Calculated properties

Task: estimate the r²SCAN+rVV10 result for the 121Sb Mössbauer spectrum of Y6Sb3As2Se [C2/m].
Answer: average isomer shift relative to InSb 1.56 mm/s

Q: What does r²SCAN give for 121Sb Mössbauer spectroscopy of FeRh3Sb8 [P2/m]?
A: The average isomer shift relative to InSb is -0.41 mm/s.